First-principles data

Cl2F6Fe [R-3], under 1.5 GPa pressure
functional: rev-vdW-DF2
density of states within about 0.2 eV of the Fermi level: 0.560 states/eV per atom
spin polarisation near the Fermi level: 96.47 %
largest spin moment on one atom: 2.218 μB

Hf2Sn [Cmmm], +2% (100) biaxial strain
functional: r²SCAN-L
density of states within about 0.2 eV of the Fermi level: 0.718 states/eV per atom

V [Pm-3n]
functional: r²SCAN-L
density of states within about 0.2 eV of the Fermi level: 1.227 states/eV per atom

Ba2HfTaO6 [P4/mmm]
functional: HSE06
density of states within about 0.2 eV of the Fermi level: 0.195 states/eV per atom

AuMnS2 [P2/c]
functional: PBEsol
density of states within about 0.2 eV of the Fermi level: 0.386 states/eV per atom
spin polarisation near the Fermi level: -69.94 %
shear modulus (Hill average): 40.50 GPa
Young's modulus (Hill average): 108.2 GPa
largest spin moment on one atom: 1.969 μB
Poisson's ratio (Hill average): 0.336

TiVMo2N4 [P3m1]
functional: PBEsol
density of states within about 0.2 eV of the Fermi level: 0.511 states/eV per atom
shear modulus (Hill average): 232.8 GPa
Young's modulus (Hill average): 570.3 GPa
elastic constant C11: 613.4 GPa
elastic constant C12: 183.2 GPa
elastic constant C13: 189.9 GPa

θ-Ni2Si
functional: AM05
density of states within about 0.2 eV of the Fermi level: 0.566 states/eV per atom

body-centered cubic Sn
functional: PBEsol
density of states within about 0.2 eV of the Fermi level: 0.568 states/eV per atom
mean Fermi velocity: 15.03 10⁵ m/s

Nb2Pd [Fmmm], (100) surface, 3.6 Å film
functional: mBEEF
density of states within about 0.2 eV of the Fermi level: 1.238 states/eV per atom

PPbPt5 [P4/mmm], -1.2% (110) biaxial strain
functional: r²SCAN+rVV10
density of states within about 0.2 eV of the Fermi level: 0.348 states/eV per atom
energy relative to the unstrained cell: 5.808 meV/atom
mean in-plane stress, positive in tension: -4.781 GPa

AuHfZn4 [P6/mmm]
functional: HSE12
density of states within about 0.2 eV of the Fermi level: 0.266 states/eV per atom

L12 CrPt3 [Pm-3m]
functional: MS2
density of states within about 0.2 eV of the Fermi level: 1.025 states/eV per atom
spin polarisation near the Fermi level: 50.42 %
largest spin moment on one atom: 2.774 μB
measured: ordered moment = 2.22 μB (for Cr, 300 K, ordered alloy)

TaVSi2As2 [P4mm], +3.6% biaxial strain in the (110) plane
functional: PBEsol
density of states within about 0.2 eV of the Fermi level: 0.272 states/eV per atom
energy relative to the unstrained cell: 44.10 meV/atom
mean in-plane stress, positive in tension: 12.11 GPa

Cu8Ru [I4/mmm]
functional: WC
density of states within about 0.2 eV of the Fermi level: 0.692 states/eV per atom

InMgSb [R3m], -3.6% (0001) biaxial strain
functional: WC
density of states within about 0.2 eV of the Fermi level: 0.354 states/eV per atom

CNZr2 [Pmma]
functional: BEEF-vdW
density of states within about 0.2 eV of the Fermi level: 0.398 states/eV per atom